Calculated properties

According to r2SCAN+U, VSnSbO6 [P4_2nm, #102] has a magnetization M of 0.00 μ_B/atom.
According to PBEsol, V2Ni3Pd3 [Pmmm] (1 + 1 superlattice) has a magnetization M of 0.03 μ_B/atom.